Calculated properties

| compound | symmetry | case | theory | remark | result |
|---|---|---|---|---|---|
| ThFr2F6 | Immm | - | r2SCAN | - | NN Th–F separation 2.27 angstrom; NN Fr–F separation 3.05 angstrom |
| Pd4La2SrGe4 | Immm | - | r2SCAN | - | width of the hyperbolic frequency range 0.00 eV; average interband contribution to Im(ε) in the 800–2500 nm range 33 |
| Ru2Sr2BP2 | C2/m | - | r2SCAN | - | B_0 86 GPa |
| GaSb (gallium(III) antimonide) | - | W_i diffusion, neutral charge state | RPA+ on HSE06's orbitals | At the highest saddle the closed shell isn't the lowest electronic state; If the spin changes on the way, to 2 unpaired electrons, the barrier in r2SCAN in the smaller cell could be as low as 1.24 eV; In r2SCAN, in the smaller cell, this record's own spin lies at only 1.50 eV at the highest saddle of the path with 2 unpaired electrons; If the spin changes on the way, to 4 unpaired electrons, the barrier in HSE06 could be as low as 1.10 eV | three-dimensional diffusion barrier 1.72 eV |
| Al2InRh2NiHf3 | Amm2 | - | r2SCAN | - | bare plasma frequency ω_pl 2.86 eV; RMS Fermi velocity 3.33 ×10⁵ m/s; product of electrical resistivity ρ and carrier mean free path λ 23.4 ×10⁻¹⁶ Ω m²; smallest intraband plasma frequency 1.64 eV; maximum Drude plasma frequency 4.32 eV; ρλ product along the best axis 11.9 ×10⁻¹⁶ Ω m² |
| Rh3F4 | P-3 | - | r2SCAN | - | E_f -1.3 eV per atom |
| L12 TiAl3 | Pm-3m | - | PET-OMAD-S (machine-learned potential) | - | average volume per atom 15 Å3/atom |
| KRuF6 | R-3 | - | HSE06 | doubtful | m_e* 5.89 mₑ |
| CuPtRhS4 | Imma | holes | r²SCAN + SOC | The undoped crystal's own electrons and holes change the coefficient by 10 μV/K or more up to 10¹⁹ per cm³ at 600 K and up to 10²⁰ at 900 K, and the second set's often at heavier doping and lower temperature too. Those values, of which some even have their sign reversed, hang on the gap, and on giving electrons and holes the same relaxation time. r2SCAN usually makes a gap too narrow. HSE06 gives these bands a gap of 1.32 eV | maximum power factor divided by relaxation time at 300 K 32 ×10¹⁰ W/(m K² s); maximum power factor divided by relaxation time at 600 K 42 ×10¹⁰ W/(m K² s); maximum power factor divided by relaxation time at 900 K 49 ×10¹⁰ W/(m K² s) |
| Ag3TaS4 | P-43m | - | r²SCAN+rVV10 | - | energy above the hull (EAH) 34 meV atom⁻¹; atomization energy per atom 4.28 eV per atom; ρ_calc 4.83 g cm⁻³; spin-orbit-corrected formation energy per atom -0.512 eV per atom |
| In6PAs5 | R3 | - | PBE0 | - | absorption edge at α = 10 μm⁻¹ 2.727 eV; optical reflectivity at a wavelength of 589 nm 29.13 %; refractive index n (λ = 589 nm) 3.321; k at 589 nm 0.268; refractive index n (λ = 193 nm) 2.131; k at 193 nm 2.875 |
| Al5Ni2Mn | I4/mmm | - | r2SCAN | - | 11 component of the elastic stiffness tensor in Voigt notation 227 GPa; 12 component of the elastic stiffness tensor in Voigt notation 58.7 GPa; 13 component of the elastic stiffness tensor in Voigt notation 101 GPa; 33 component of the elastic stiffness tensor in Voigt notation 178 GPa; 44 component of the elastic stiffness tensor in Voigt notation 99.5 GPa; 66 component of the elastic stiffness tensor in Voigt notation 96.3 GPa |
| Ca2Ta2O7 (calcium pyrotantalate) | Fd-3m | - | HSE06 | - | a-axis lattice thermal conductivity at 300 K (BTE, HSE06) 3.02 W/(m K); lattice thermal conductivity along the b axis at 300 K from the Boltzmann transport equation with HSE06 3.02 W/(m K); lattice thermal conductivity along the c axis at 300 K (BTE, HSE06) 3.02 W/(m K); phonon mean free path at which the normalized cumulative κ_L reaches 0.5 (BTE with HSE06, T = 300 K) 10.7 nm; HSE06-BTE average κ_lat at 300 K with no isotope scattering 3.04 W/(m K); fractional four-phonon scattering rate Γ_4/Γ_tot of heat-carrying phonons at 300 K from the HSE06 Boltzmann transport equation (BTE) 20.1 % |
| MoIrRh3Ni3 | P-4m2 | - | v2-sregTM | - | average DOS within approximately ±0.2 eV of the Fermi level 1.575 states/eV per atom |
| Ga3Ir2Sr4 | C2/m | - | r2SCAN | - | PDOS(E_F) of strontium 4d orbitals per eV per atom of Sr 0.46; PDOS(E_F) of iridium 5d orbitals per eV per atom of Ir 0.39; PDOS(E_F) of gallium 4s orbitals per eV per atom of Ga 0.035; PDOS(E_F) of gallium 4p orbitals per eV per atom of Ga 0.42 |
| luzonite (Cu3AsS4) | - | Pt substituting for As, substituted fraction x = 1/4 | rev-vdW-DF2 | - | average DOS within approximately ±0.4 eV of the Fermi level 0.342 states/eV per atom |
| Ni6Sc3Si2 | Im-3m | - | r2SCAN | metallic, and in good metals electrons carry most of the heat | B/G ratio 1.73; longitudinal elastic wave velocity (v_l) 6.60 km/s; shear wave velocity 3.77 km/s; Debye-averaged speed of sound 4.19 km/s; Debye temperature (Θ_D) 523 K; minimum phonon thermal conductivity 1.4 W/(m K) |
| Ga8Cu3Ba3 | Immm | - | r2SCAN | - | CIELAB lightness L* 80; CIELAB a* 1; colour coordinate b* -2; chroma in the CIE L*a*b* colour space 2 |
| AuSc on amorphous HfSiO4 | - | - | r2SCAN | a learned potential made the glass | work function of the separated electrode 3.087 eV; unrelaxed W_ad 2.264 J/m² |
| HgCd2STe2 | I-4m2 | - | HSE06 | - | calculated direct band gap 0.785 eV |
| Pt6Fe7 | R-3m | - | r2SCAN | - | bare plasma frequency ω_pl 4.23 eV; RMS Fermi velocity 4.22 ×10⁵ m/s; product of electrical resistivity ρ and carrier mean free path λ 14.7 ×10⁻¹⁶ Ω m²; smallest intraband plasma frequency 3.71 eV; maximum Drude plasma frequency 4.46 eV; ρλ product along the best axis 12.8 ×10⁻¹⁶ Ω m² |
| FeCrYSi2 | I-4m2 | - | r2SCAN | - | bare plasma frequency ω_pl 2.57 eV; RMS Fermi velocity 3.25 ×10⁵ m/s; product of electrical resistivity ρ and carrier mean free path λ 24.9 ×10⁻¹⁶ Ω m²; smallest intraband plasma frequency 1.88 eV; maximum Drude plasma frequency 2.86 eV; ρλ product along the best axis 20.2 ×10⁻¹⁶ Ω m² |
| monoclinic hafnium(IV) oxide | P21/c | vacancy-W pair (V_Hf–W_Hf) | PBE0 | W_Hf–v_Hf can rearrange into a lower defect | trap level E_t − E_v (2-/3-) 4.32 eV |
| P21 HfZrO4(10-2) on monolayer WSe2 | - | - | r²SCAN+rVV10 | an idealized interface; this method failed its lab check | clamped-ion inverse interface capacitance 9.2 m²/F; excess equivalent oxide thickness Δt_eq at fixed ionic positions 3.2 angstrom |